r2SCAN meta-GGA gives amorphous Ni36Ir28Al20P16 (remark: a learned potential made the glass) a vibrational entropy at 300 K of 3.64 k_B per atom and a zero-point vibrational energy of 39.2 meV/atom.
r2SCAN meta-GGA predicts that a-Co0.73Nb0.16Si0.11 (remark: a learned potential made the glass) has a vibrational entropy at 300 K of 3.52 k_B per atom and a zero-point vibrational energy of 37.7 meV/atom.